First-principles data

crystal	symmetry	system	theory	remark	result
zinc blende InP	-	complex formed by substitutional O on the P site and substitutional Si on the In site	DFT (r2SCAN)	-	binding energy of the complex (energy released on pairing) for O_P^{+} + Si_In^{+} -> (O_P-Si_In)^{2+} 0.05 eV
wurtzite BeO	P63mc	Li on Be's site next to a vacancy of O	PBE0	-	binding energy of the complex (energy released on pairing) for Li_Be^{-} + V_O^{2+} -> (Li_Be-V_O)^{+} 1.75 eV; binding energy of the complex (energy released on pairing) for Li_Be^{-} + V_O^{+} -> (Li_Be-V_O)^{0} 1.18 eV; binding energy of the complex (energy released on pairing) for Li_Be^{-} + V_O^{0} -> (Li_Be-V_O)^{-} 0.29 eV
wurtzite GaN	-	complex formed by substitutional Si on the Ga site and substitutional Sn on the Ga site	hybrid DFT (HSE06)	-	binding energy of the complex (energy released on pairing) for Si_Ga^{+} + Sn_Ga^{+} -> (Si_Ga-Sn_Ga)^{2+} -0.42 eV
wurtzite AlN	-	complex formed by a N interstitial and a N interstitial	PBE0	the host may rearrange around N_i–N_i(-4); N_i–N_i(-4) may not be converged	binding energy of the complex (energy released on pairing) for N_i^{3-} + N_i^{-} -> (N_i-N_i)^{4-} -0.21 eV
zinc blende CdTe	-	complex formed by substitutional As on the Te site and a Te monovacancy	hybrid DFT (HSE06)	the host may rearrange around As_Te–v_Te(-1)	binding energy of the complex (energy released on pairing) for EF at the CBM 0.19 eV
diamond-cubic Ge	-	complex formed by a substitutional Al atom and a substitutional P atom	hybrid DFT (HSE06)	-	binding energy of the complex (energy released on pairing) for EF at the VBM 0.67 eV; binding energy of the complex (energy released on pairing) for EF at midgap 0.67 eV; binding energy of the complex (energy released on pairing) for EF at the CBM 0.67 eV; binding energy of the complex (energy released on pairing) for neutral pair from neutral constituents 1.42 eV
ordered Hf0.5Zr0.5O2	Pc, No. 7	complex formed by the H interstitial and the H interstitial, atomically ordered alloy	hybrid DFT (HSE06)	-	binding energy of the complex (energy released on pairing) for Fermi level at the host's own trapped hole's level -0.14 eV; binding energy of the complex (energy released on pairing) for EF at midgap -0.14 eV; binding energy of the complex (energy released on pairing) for EF at the CBM 0.35 eV; binding energy of the complex (energy released on pairing) for neutral pair from neutral constituents 2.77 eV
zinc blende GaP	-	complex formed by substitutional N on the P site and substitutional Te on the P site	DFT (r2SCAN)	-	binding energy of the complex (energy released on pairing) for N_P^{0} + Te_P^{+} -> (N_P-Te_P)^{+} 0.08 eV